Simulation summary

C14H24CuN2O10S4 (P-1, #2); r2SCAN+rVV10; saturation magnetization 0.022 T
sodium barium rhodium oxide NaBa3RhO6 (R-3c, #167); DFT-r2SCAN; saturation magnetization 0.13 T; spin polarization at the Fermi level -100 %
zircon-type YCrO4; DFT-r2SCAN; saturation magnetization 0.15 T; spin polarization at the Fermi level 100 %
Ti-Ni-Al compound Ti4Ni15Al (P4/mmm, #123); DFT-r2SCAN; saturation magnetization 0.011 T; spin polarization at the Fermi level -45 %
copper zinc nickel oxide Cu3ZnNi4O12 (Im-3, #204); r2SCAN+U; saturation magnetization 0.19 T; spin polarization at the Fermi level 100 %
ScP2O7 (P21, #4); DFT-r2SCAN; saturation magnetization 0.078 T
strontium calcium copper oxide Sr2CaCu3O6 (P4/mmm, #123); DFT-r2SCAN; saturation magnetization 0.016 T; spin polarization at the Fermi level -63 %
rubidium uranium chloride RbUCl4 (C2/c, #15); r2SCAN+U; saturation magnetization 0.18 T
LiCrH4 (I41/amd); DFT-r2SCAN; saturation magnetization 0.83 T; spin polarization at the Fermi level -66 %
Li2CuCdF6 (C2/c); r2SCAN+U; saturation magnetization 0.097 T
Hf4Fe2AsP (Pm); DFT-r2SCAN; saturation magnetization 0.002 T; spin polarization at the Fermi level 3 %
Rb3Ce3MgS8 (R-3m); r2SCAN+rVV10; saturation magnetization 0.027 T; spin polarization at the Fermi level 100 %
Mn-Co-Ga compound MnCo3Ga4 (P4/mmm, #123); DFT-r2SCAN; saturation magnetization 0.26 T; spin polarization at the Fermi level -18 %
SrCu(CO3)2 (P-1); r2SCAN+U; saturation magnetization 0.099 T
thallium chromium tin chloride TlCrSn2Cl8 (P-1, #2); r2SCAN+U+rVV10; saturation magnetization 0.11 T
RbCrSe2 (R3m); DFT-r2SCAN; saturation magnetization 0.35 T
sodium actinium platinum oxide NaAc2PtO6 (P21/c, #14); DFT-r2SCAN; saturation magnetization 0.083 T; spin polarization at the Fermi level -99 %
K3Bi2TiTe6 (C2/m); r2SCAN+rVV10; saturation magnetization 0.028 T
Li5VO(PO4)2 (Ibam); r2SCAN+U; saturation magnetization 0.14 T
V3O4F2 (P1); r2SCAN+U; saturation magnetization 0.61 T
vanadium oxide VO2 (P21/c, #14); r2SCAN+U; saturation magnetization 0.38 T
Hf-Fe-Al compound HfFe4Al8 (I4/mmm, #139); DFT-r2SCAN; saturation magnetization 0.40 T; spin polarization at the Fermi level -12 %
tantalum iron boride TaFe4B2 (Cmmm, #65); DFT-r2SCAN; saturation magnetization 1.48 T; spin polarization at the Fermi level 17 %
Rh-Pd-Pt compound Rh4PdPt4 (I4/mmm, #139); DFT-r2SCAN; saturation magnetization 0.49 T; spin polarization at the Fermi level 21 %
MnFeSi (P3m1); DFT-r2SCAN; saturation magnetization 0.36 T; spin polarization at the Fermi level 99 %
Hf2Mn2Al (P4/mbm); DFT-r2SCAN; saturation magnetization 0.70 T; spin polarization at the Fermi level 12 %
C12H18Co3N4O18 (P-1); r2SCAN+U+rVV10; saturation magnetization 0.072 T
cerium thorium sulfide CeTh5S6 (C2/m, #12); DFT-r2SCAN; saturation magnetization 0.038 T; spin polarization at the Fermi level 10 %
cubic Rb2MnF6; r2SCAN+U; saturation magnetization 0.23 T
CaAg2InF8 (P2/m); DFT-r2SCAN; saturation magnetization 0.073 T; spin polarization at the Fermi level -100 %
Y-Mn-Al compound Y6MnAl2 (P-62m, #189); DFT-r2SCAN; saturation magnetization 0.018 T; spin polarization at the Fermi level -43 %
LaFe6Ga6 (Immm); DFT-r2SCAN; saturation magnetization 0.84 T; spin polarization at the Fermi level 4 %